Simulation summary

Task: estimate the HSE06 result for Ca<sub>3</sub>(PO<sub>4</sub>)<sub>2</sub> in P2<sub>1</sub>/c, monoclinic.
Answer: computed band gap 6.36 eV

Task: estimate the r2SCAN result for Y<sub>2</sub>TiPt<sub>3</sub>Si<sub>4</sub> in P-4m2, tetragonal.
Answer: states at the Fermi level per eV per atom of its element (Y 4d) 0.35, states at the Fermi level per eV per atom of its element (Ti 3d) 0.97, states at the Fermi level per eV per atom of its element (Pt 5d) 0.16 and states at the Fermi level per eV per atom of its element (Si 3p) 0.17

Q: What does r2SCAN give for Ta<sub>3</sub>W<sub>5</sub> in R32, rhombohedral?
A: The lattice constant a is 7.259 Å, the lattice constant c is 8.901 Å, the density is 17.93 g/cm³ and the mean distance to the nearest neighbour is 2.640 Å.

Task: estimate the r2SCAN result for AgSe3 in I4/mmm.
Answer: colour CIELAB (L*) 90, colour CIELAB (a*) 3, colour CIELAB (b*) 0.00 and colour CIELAB (C*) 3